Crystal  Symmetry  Functional  S<sub>vib</sub>(50 K) [J/(mol K)]  S<sub>vib</sub>(100 K) [J/(mol K)]  S<sub>vib</sub>(200 K) [J/(mol K)]  S<sub>vib</sub>(298 K) [J/(mol K)]  S<sub>vib</sub>(600 K) [J/(mol K)]  S<sub>vib</sub>(1000 K) [J/(mol K)]
Zn5TeSe4  I-4m2  DFT-r2SCAN  50  139  278  371  540  667